First-principles data

CdHgSTe (space group #25)
functional: Stillinger-Weber (force field)
volume of the unit cell (4 atoms): 116.3 Å³
volume per atom: 29.07 Å³

Ti2Se (space group C2/m)
functional: GGA-PBEsol
unit cell volume (24 atoms): 419.0 Å³

HfZrPd4 (space group Cmmm)
functional: GGA-PBEsol
volume of the unit cell (12 atoms): 199.4 Å³

LaYCu2In6 (space group Amm2)
functional: r²SCAN+SOC
cell volume V (Z = 2): 464.6 Å³

LiMgNdHg (space group #216)
functional: PET-OMat-S (machine-learned potential)
remark: not the ground state
unit cell volume (16 atoms): 388.1 Å³

platinum dialuminide (space group #140)
functional: DFT-LDA
unit-cell volume (12 atoms): 189.5 Å³

GaAlN2 (space group P4/mmm)
functional: optB88-vdW
volume of the conventional unit cell: 36.66 Å³
number of atoms in the cell: 4

KTiIO6 (space group P312)
functional: GGA-PBE
unit-cell volume: 143.4 Å³
number of formula units Z: 1

Ti3Mo5 (space group #65)
functional: r²SCAN+SOC
unit cell volume: 249.9 Å³
number of formula units Z: 2

LiSrBi (space group #62)
functional: r²SCAN+D3
conventional cell volume (12 atoms): 339.5 Å³

La2Ti2HfZrPt4 (space group #21)
functional: HSE
unit cell volume: 439.4 Å³
number of formula units Z: 2
volume per atom: 21.97 Å³

TaNbSi4 (space group Cm)
functional: GGA-PBEsol
unit-cell volume: 190.3 Å³
number of formula units Z: 2